Computed values

Calculations on the rhombohedral BaTiO3 (11-20)/monoclinic Ba3As14 (010) interface with r²SCAN+rVV10 yield a work of separation of 0.25 J/m², a shortest nearest-neighbor distance across the interface of 1.79 angstrom and an interface dipole of -0.76 eV. Calculations on negative charge carriers (e⁻) in NbAg3Se2S2 [#35] with r²SCAN with spin–orbit coupling yield a Seebeck coefficient at 900 K and a carrier concentration of 1e+18 cm⁻³ of -747 μV/K, a Seebeck coefficient at 900 K and a carrier concentration of 1e+19 cm⁻³ of -549 μV/K, a Seebeck coefficient at 900 K and a carrier concentration of 1e+20 cm⁻³ of -351 μV/K and a Seebeck coefficient at 900 K and a carrier concentration of 1e+21 cm⁻³ of -156 μV/K.